First-principles data

Task: estimate the DFT (LDA) result for hexagonal Ge2Sb2Te5 (P-3m1).
Answer: volume of the conventional unit cell 259.0 Å³ and number of formula units Z 1

Q: What does DFT-r2SCAN give for SrSnS2 (Amm2)?
A: The volume of the conventional unit cell (8 atoms) is 199.9 Å³.

Q: What does DFT-r2SCAN give for Zn3BeS4 (P-43m)?
A: The volume of the conventional unit cell (8 atoms) is 145.4 Å³.

Q: What does DFT-r2SCAN give for MgSO3 (P2_1/c)?
A: The volume of the conventional unit cell (Z = 4) is 240.4 Å³ and the volume per atom is 12.02 Å³.

Q: What does PET-OMat-S (machine-learned potential) give for Cd3Zn3S2Se4 (P3m1)?
A: The volume of the conventional unit cell is 305.8 Å³ and the number of formula units Z is 1.

Q: What does r2SCAN+rVV10 give for BaGe2Se5 (Fd-3m)?
A: The volume of the conventional unit cell is 3828 Å³ and the number of atoms in the cell is 128.

Task: estimate the DFT-PBE result for In4P3N (P-43m).
Answer: volume of the conventional unit cell (8 atoms) 188.2 Å³

Q: What does DFT-r2SCAN give for CeMg (P4/mmm)?
A: The volume of the conventional unit cell is 60.04 Å³ and the number of formula units Z is 1.

Task: estimate the DFT (LDA) result for MgTlO6I (P312).
Answer: volume of the conventional unit cell 106.0 Å³, number of atoms in the cell 9 and volume per atom 11.78 Å³

Task: estimate the DFT-PBE result for TiNbLi2 (P4/mmm).
Answer: volume of the conventional unit cell 62.12 Å³, number of atoms in the cell 4 and volume per atom 15.53 Å³

Task: estimate the optB88-vdW result for Ag2BrCl (P4/mmm).
Answer: volume of the conventional unit cell 94.11 Å³, number of formula units Z 1 and volume per atom 23.53 Å³

Task: estimate the DFT-PBEsol result for ZrGe2Si3N8 (Cc).
Answer: volume of the conventional unit cell (56 atoms) 681.4 Å³

Task: estimate the DFT-r2SCAN result for GaAl7N8 (Cm).
Answer: volume of the conventional unit cell (32 atoms) 337.0 Å³

Q: What does r2SCAN+D3(BJ) give for tetragonal GeP?
A: The volume of the conventional unit cell (4 atoms) is 70.04 Å³.

Q: What does DFT-PBEsol give for ScInSiGeO7 (P1)?
A: The volume of the conventional unit cell (11 atoms) is 134.3 Å³ and the volume per atom is 12.21 Å³.

Q: What does HSEsol give for LiSr2SiF (Pmma)?
A: The volume of the conventional unit cell (20 atoms) is 505.4 Å³.

Q: What does DFT-r2SCAN give for ZrVFe (Amm2)?
A: The volume of the conventional unit cell is 377.5 Å³, the number of formula units Z is 8 and the volume per atom is 15.73 Å³.

Q: What does DFT-PBEsol give for SiC (P63/mmc)?
A: The volume of the conventional unit cell is 33.35 Å³ and the number of formula units Z is 2.

Q: What does AM05 give for Mg2CdS2Se (Cmc2_1)?
A: The volume of the conventional unit cell is 589.8 Å³ and the number of formula units Z is 4.

Q: What does DFT-r2SCAN give for Mg8Ir2MnCu (P422) (remark: not the ground state)?
A: The volume of the conventional unit cell is 223.0 Å³ and the number of atoms in the cell is 12.

Q: What does DFT-r2SCAN give for Ti2RuNiAs2 (I-42d)?
A: The volume of the conventional unit cell (24 atoms) is 380.1 Å³.

Q: What does WC give for Sr2ZrTiO6 (I4/m)?
A: The volume of the conventional unit cell is 256.0 Å³ and the number of atoms in the cell is 20.

Task: estimate the GFN1-xTB (tight binding) result for W4GaS8 (F-43m).
Answer: volume of the conventional unit cell (52 atoms) 930.2 Å³

Q: What does rVV10 give for PdPtSe4O10 (P-1)?
A: The volume of the conventional unit cell is 237.5 Å³ and the number of atoms in the cell is 16.

Q: What does DFT-r2SCAN give for Ca4GeTe5 (I4/mmm)?
A: The volume of the conventional unit cell is 629.0 Å³ and the number of atoms in the cell is 20.

Q: What does DFT (LDA) give for TaTiSi2 (R-3m)?
A: The volume of the conventional unit cell (hexagonal axes, Z = 3) is 191.3 Å³.

Task: estimate the PET-OMat-S (machine-learned potential) result for LaAu2ZnGe (I-4m2).
Answer: volume of the conventional unit cell 215.4 Å³ and number of formula units Z 2

Q: What does r2SCAN+U give for Rb2CrSnF6 (C2/m)?
A: The volume of the conventional unit cell is 352.8 Å³ and the number of formula units Z is 2.

Task: estimate the DFT-PBEsol result for MnS2 (Pa-3).
Answer: volume of the conventional unit cell 160.7 Å³ and number of formula units Z 4

Task: estimate the r2SCAN+D3(BJ)-ATM result for TiIrCu (Cmcm).
Answer: volume of the conventional unit cell (12 atoms) 172.1 Å³

Task: estimate the DFT-r2SCAN result for Ca6MgZn2 (Immm).
Answer: volume of the conventional unit cell 1183 Å³, number of formula units Z 4 and volume per atom 32.86 Å³

Q: What does PET-OMat-S (machine-learned potential) give for Hf3ZnCo2Ga3 (P-6)?
A: The volume of the conventional unit cell is 142.8 Å³ and the number of formula units Z is 1.